DFT results

At the HSE06 hybrid DFT level, Nb3Zn in Pm-3m shows a lowest zone-center optical phonon frequency (negative if imaginary) of 183.7 1/cm.
According to GAM, rhombohedral Sc2STe2 in R-3m has a DOS within ~0.2 eV of EF of 0.085 states/eV per atom.
According to r2SCAN meta-GGA, Ba4Cu3SnO9 in Pm-3n has a computed band-gap energy of 0.3 eV.
According to r2SCAN meta-GGA, monoclinic LaYPd2O5 in Pm (remark: doubtful) has a harmonic mean of the directional hole effective masses of 4.156 m_e.
At the HSE06+SOC level, In0.9375Ga0.0625As0.9375Sb0.0625/Al0.25Ga0.75Sb on GaSb(001) shows a conduction band discontinuity ΔEc (positive if higher in Al0.25Ga0.75Sb) of 1.102 eV, a valence band discontinuity ΔEv (positive if higher in In0.9375Ga0.0625As0.9375Sb0.0625) of -0.395 eV, a computed energy gap of In0.9375Ga0.0625As0.9375Sb0.0625 of 0.173 eV and a computed energy gap of Al0.25Ga0.75Sb of 0.880 eV.
At the r2SCAN+U shifted to the HSE06 gap level, MgNiMnF6 in P-31c shows a refractive index in the long-wavelength limit of 1.48, a high-frequency dielectric constant of 2.19, a real part of the complex refractive index at 589 nm of 1.49, a birefringence in the long-wavelength limit of 0.016, a birefringence Δn at 589 nm of 0.016 and an Abbe no. of 72.
At the r2SCAN meta-GGA level, TaNbV4 in F-43m shows a ħω_p (directional average) of 3.131 eV and a product of resistivity and electron mean free path, averaged over directions of 8.585 10⁻¹⁶ Ω m².
According to MACE-MPA-0 (machine-learned potential), tetragonal LiAgSO4 in I-4 has a C44 of 11.15 GPa, a ν (Hill average) of 0.381, an aggregate compressional wave velocity VP of 4.004 km/s, a speed of sound (shear waves, polycrystal) of 1.759 km/s and a Debye temperature from elastic constants of 240.6 K.
According to r2SCAN meta-GGA, cubic MgGaAl in F-43m has an imaginary part of the interband dielectric function at 0.5 eV of 20, an imaginary part of the interband dielectric function at 0.75 eV of 7.4, an imaginary part of the interband dielectric function at 1 eV of 1.3, an imaginary part of the interband dielectric function at 1.25 eV of 0.38, an imaginary part of the interband dielectric function at 1.5 eV of 1.9 and an imaginary part of the interband dielectric function at 2 eV of 27.
According to r2SCAN meta-GGA, cubic perovskite BaCeO3 has an electric field gradient Vzz at Ba of 0.00 ×10²¹ V/m², an electric field gradient Vzz at Ce of 0.00 ×10²¹ V/m², an electric field gradient Vzz at O of -2.17 ×10²¹ V/m², a ηQ(O) of 0.00, an O quadrupolar coupling constant CQ (absolute value) of 1.34 MHz and a highest ν_NQR(O) of 0.403 MHz.
At the DFT (PBEsol) level, cubic Ti3Pt in Pm-3n shows a heat of formation of -0.7 eV atom⁻¹.
At the r2SCAN meta-GGA level, cubic Na3SbO3 in I-43m shows a bulk modulus K of 46 GPa.
According to r2SCAN+rVV10, Zn25.2In19.8O55 glass (remark: a learned potential made the glass) has a harmonic heat capacity at 100 K of 0.198 J/(g K), a harmonic heat capacity at 150 K of 0.282 J/(g K), a harmonic heat capacity at 200 K of 0.344 J/(g K), a harmonic heat capacity at 250 K of 0.388 J/(g K), a harmonic heat capacity at room temperature of 0.419 J/(g K) and a harmonic heat capacity at 400 K of 0.456 J/(g K).
At the r2SCAN meta-GGA level, cubic K2GdIrO6 in Fm-3m shows a L* of 68, a redness (a*) of -10, a b* (CIELAB color) of 5 and a CIELAB chroma of 11.
According to HSE06 hybrid DFT, Sr4N2HI in R-3m (on the lattice of Ba4N2HI) has a lowest zone-center optical phonon frequency (negative if imaginary) of 21.95 1/cm.
According to r2SCAN meta-GGA, the Ba_Sr defect in cubic Sr2RuAlO6 in Fm-3m (sublattice concentration 1/8) (remark: not the ground state) has a substitutional energy of 0.4 eV.